r²SCAN+U shifted to the HSE06 gap predicts that double perovskite Ba2MnWO6 has a direct absorption onset at α = 10 μm⁻¹ of 4.77 eV, an α_direct at λ = 589 nm of 0.00 per μm and an ideal solar cell efficiency for a 0.5 μm thick absorber with direct absorption only of 1.4 %.
r²SCAN shifted to the HSE06 gap predicts that Zn4B6O12Te (space group I-43m, cubic) has a direct absorption onset at α = 10 μm⁻¹ of 6.60 eV, an α_direct at λ = 589 nm of 0.00 per μm and an ideal solar cell efficiency for a 0.5 μm thick absorber with direct absorption only of 0.0 %.
r²SCAN shifted to the HSE06 gap gives NaLi6IrO6 (space group C2/m) a direct absorption onset at α = 10 μm⁻¹ of 1.77 eV and an ideal solar cell efficiency for a 0.5 μm thick absorber with direct absorption only of 23.9 %.
r²SCAN+rVV10 shifted to the HSE06 gap predicts that C24H12B2N4S4 (space group P-1, triclinic) has a direct absorption onset at α = 10 μm⁻¹ of 1.95 eV and an ideal solar cell efficiency for a 0.5 μm thick absorber with direct absorption only of 22.1 %.
r²SCAN+rVV10 shifted to the HSE06 gap predicts that CaSe2 (space group Pa-3, cubic) has a direct absorption onset at α = 10 μm⁻¹ of 3.28 eV, an α_direct at λ = 589 nm of 0.00 per μm and an ideal solar cell efficiency for a 0.5 μm thick absorber with direct absorption only of 3.0 %.